Computed values

Q: What does DFT-r2SCAN give for NdPO4 [P21/c] (at 300 K)?
A: The median mean free path (MFP) of heat-conducting phonons is 24 nm, the median speed of heat-carrying phonons is 2.8 km/s and the thermal-conductivity-weighted median phonon lifetime is 7.1 ps.

Task: estimate the DFT-r2SCAN result for SrPdVO5 [P-1] (at 300 K).
Answer: median mean free path (MFP) of heat-conducting phonons 24 nm, median speed of heat-carrying phonons 2.8 km/s and thermal-conductivity-weighted median phonon lifetime 7.7 ps

Task: estimate the DFT-r2SCAN result for hexagonal AsCdHSr [No. 186] (at 300 K).
Answer: median mean free path (MFP) of heat-conducting phonons 31 nm, median speed of heat-carrying phonons 2.3 km/s and thermal-conductivity-weighted median phonon lifetime 12 ps

Task: estimate the r2SCAN+U result for O3-potassium chromite (at 600 K).
Answer: median mean free path (MFP) of heat-conducting phonons 9.0 nm, median speed of heat-carrying phonons 3.8 km/s and thermal-conductivity-weighted median phonon lifetime 2.7 ps